Crystal & Symmetry & Method & Cell volume (30 atoms) [Å³] \\
\hline
δ-Er$_2$S$_3$ & No. 11 & r2SCAN+D4 & 686.1 \\